Calculated properties

Task: estimate the r²SCAN+U result for MgMnF4 in #14 (T = 300 K).
Answer: lattice thermal conductivity κ_L 6.5 W/m·K, k_L (no isotope scattering) 6.5 W/m·K, lattice thermal conductivity κ_L for 100 nm grains 5.2 W/m·K, thermal diffusivity due to phonons 2.2 mm²/s, C_V/V 2.92 MJ/(m³ K) and heat-capacity-weighted anharmonic phonon linewidth as a percentage of frequency 2.4

Task: estimate the r²SCAN+rVV10 result for PdGeSe3 in #12 (T = 300 K).
Answer: lattice thermal conductivity κ_L 7.3 W/m·K, k_L (no isotope scattering) 7.7 W/m·K, lattice thermal conductivity κ_L for 100 nm grains 4.9 W/m·K, thermal diffusivity due to phonons 4.6 mm²/s, C_V/V 1.59 MJ/(m³ K) and heat-capacity-weighted anharmonic phonon linewidth as a percentage of frequency 0.81